DFT results

When Cr2Hf6In3Nb (No. 65) is calculated with LDA (remark: doubtful: it includes the strain energy of another functional's geometry), the E_mix (ref. Hf2CrIn and Hf2NbIn, both P4/mmm) is 19.28 meV atom⁻¹.